Calculated properties

Q: What does DFT (r2SCAN) give for TiTaW2 in Fm-3m?
A: The magnetic moment per formula unit is 0.00 μB.

Task: estimate the r2SCAN+U result for VCr2BaO6 in #12.
Answer: total magnetic moment 0.00 μB per formula unit

Q: What does DFT (r2SCAN) give for RhCo3Sb4 in #10?
A: The total spin moment is 0.00 μB per formula unit.

Task: estimate the vdW-DF-cx result for Ni5Pr in #191 (remark: 4f moments left out).
Answer: total magnetic moment per formula unit 1.37 μB

Task: estimate the revTPSS result for Fe2V in #164 (remark: another spin order may be lower).
Answer: total spin moment 2.11 μB/formula unit

Q: What does DFT (r2SCAN) give for TiK2F5 in #71 (remark: another spin order may be lower)?
A: The magnetic moment is 1.00 μB per formula unit.

Q: What does r2SCAN+U give for TiGeO3 in R-3?
A: The magnetic moment per formula unit is 0.00 μB.

Task: estimate the hybrid DFT (HSE06) result for VMg2N3 in #36.
Answer: net moment 0.00 μB/formula unit

Task: estimate the r2SCAN+rVV10 result for KSiB6P in #160.
Answer: total spin moment per formula unit 0.00 μB

Q: What does r2SCAN+U give for CoMn2O4 in I41/amd?
A: The total spin moment is 0.00 μB/formula unit.

Task: estimate the DFT (r2SCAN) result for PtThGe in #216.
Answer: total spin moment per formula unit 0.00 μB

Q: What does DFT (r2SCAN) give for TaFePb2Si2 in C2/m (remark: another spin order may be lower)?
A: The total magnetic moment is 2.34 μB/formula unit.

Task: estimate the r2SCAN+U result for calcium indate (CaIn2O4) in #227.
Answer: total magnetic moment per formula unit 0.00 μB

Q: What does r2SCAN+rVV10 give for Ag3SbSe2S2 in #5?
A: The M_tot is 0.00 μB per formula unit.

Q: What does DFT (r2SCAN) give for sodium sulphate (Na2SO4) in #62?
A: The total magnetic moment per formula unit is 0.00 μB.

Task: estimate the DFT (r2SCAN) result for KC8 in Fddd.
Answer: total spin moment per formula unit 0.00 μB

Q: What does r2SCAN+rVV10 give for Cu2ThP2 in #164?
A: The total magnetic moment is 0.00 μB/formula unit.

Task: estimate the DFT (PBE) result for W2FeB2 in P4/mbm (remark: other calculations of this phase find no net moment).
Answer: magnetic moment per formula unit 1.72 μB

Q: What does r2SCAN+U give for MgCoTeO6 in P-31c?
A: The magnetic moment is 0.00 μB/formula unit.

Q: What does B3LYP give for ThCa26C27Se9 in #187?
A: The magnetic moment is 0.00 μB/formula unit.

Task: estimate the HSE06+D3 result for defect chalcopyrite Al2HgS4.
Answer: total spin moment 0.00 μB/formula unit

Q: What does AM05 give for ZnPtCoTi in #119?
A: The magnetic moment per formula unit is 0.00 μB.

Q: What does hybrid DFT (HSE06) give for Cu3Pd3Cr in #176 (remark: not the ground state)?
A: The net moment is 4.31 μB/formula unit.

Q: What does DFT (r2SCAN) give for VTl2F6 in #225 (remark: another spin order may be lower)?
A: The net moment is 1.00 μB/formula unit.

Q: What does r2SCANh give for BeCu3O4 in #131?
A: The total spin moment is 0.00 μB/formula unit.

Task: estimate the DFT (r2SCAN) result for CsRbZn8Sb2Te6O32 in P-1.
Answer: total magnetic moment per formula unit 0.00 μB

Task: estimate the AM05 result for MnIrSn in F-43m (remark: in its own antiferromagnetic order).
Answer: total magnetic moment per formula unit 0.00 μB

Q: What does DFT (r2SCAN) give for Cu12La5Ba2 in #191?
A: The magnetic moment is 0.00 μB per formula unit.

Task: estimate the DFT (r2SCAN) result for Ni4MnSc in #216.
Answer: total spin moment 5.62 μB/formula unit

Task: estimate the DFT (r2SCAN) result for Pb3MnS4 in P4/nmm.
Answer: magnetic moment per formula unit 0.00 μB

Q: What does DFT (PBEsol) give for Mn5B2Ga in #140?
A: The total spin moment is 6.54 μB per formula unit.

Task: estimate the DFT (r2SCAN) result for VCrAlO7 in #1.
Answer: net magnetic moment 0.00 μB/formula unit